Simulation summary

According to DFT (PBEsol), antiperovskite Ca3NBi has a mean linear expansion coefficient α at 300 K of 13.18 10⁻⁶/K, a heat-capacity-weighted average of the mode Grüneisen parameters at 300 K of 1.405, a constant-pressure heat capacity (Cp) at 300 K of 116.05 J/(mol K) and an entropy at 298.15 K of 158.55 J/(mol K).